First-principles data

With HSEsol, we obtain for the (110) surface of Hf3TiPd2 [P4mm] (9.1 Å film) a work function of 3.89 eV.
Calculations on beta-lithium aluminium hydride with r2SCAN+rVV10 yield a rms displacement along one axis at 0 K (Li) of 0.112 Å, a rms displacement along one axis at 0 K (Al) of 0.064 Å and a rms displacement along one axis at 0 K (H) of 0.145 Å.
With DFT (r2SCAN), we obtain for Mg2Y2MnS6 [C2/m] a formation energy of -1.88 eV/atom.
With DFT-PBEsol, we obtain for a neutral Te vacancy (V_{Te}) in SnGeSeTe [Pm] (supercell size: 32 atoms, reference: pure elements) a formation energy of 1.81 eV.
With r2SCAN+rVV10, we obtain for IrO₂(100) [P4₂/mnm]/CaPtF₆(123̄2) [R3̄] a shortest distance across of 2.05 Å and an interface dipole of 0.426 eV.
Calculations on Mo2SeS3 [P3m1] with r2SCAN+rVV10 yield a formation energy of -0.93 eV/atom.
With DFT (r2SCAN), we obtain for Mg3AsN [R-3c] a density of 3.61 g/cm³.
Calculations on Cd₅S₂Se₃ (112̄0) [R3m] (6.3 Å thick film) with hybrid DFT (HSE06) yield a theoretical band gap of 2.45 eV.
Calculations on the palladium germanide PdGe₄ [Ccce] with DFT (r2SCAN) yield a states at the Fermi level of 0.28 per eV per atom.
With DFT (r2SCAN), we obtain for the zinc lead phosphide ZnPbP₁₄ [Pnma] a bulk over shear modulus of 1.38, a longitudinal sound speed of 4.13 km/s, a transverse sound speed of 2.50 km/s, a mean sound speed of 2.77 km/s, a Debye temperature of 297 K and a minimum lattice thermal conductivity of 0.66 W/(m K).
With DFT (r2SCAN), we obtain for the scandium cobalt boride Sc₂Co₂₁B₆ [Fm3̄m] a mean on site force constant (Sc) of 161 N/m, a mean on site force constant (Co) of 173 N/m and a mean on site force constant (B) of 158 N/m.
Calculations on In on Cd's site in MgCd4S5 [I-4] with DD-RSH-CAM yield a transition level above valence band (+1/0) of 3.22 eV and a transition level below conduction band (+1/0) of 0.04 eV.
With r2SCAN+rVV10, we obtain for the (0001) surface of KAgTe [P63/mmc] a surface energy of 0.45 J/m2.
With r2SCAN+SOC, we obtain for Ta3Fe8In [P3m1] a spin magnetisation of 1.15 T.
With HISS, we obtain for LaRhGa4SiGe [P4mm] a theoretical band gap of 0.00 eV.
Calculations on Tl3USb3S8 [R-3m] with r2SCAN+rVV10 yield a volume of 27.2 Å³/atom.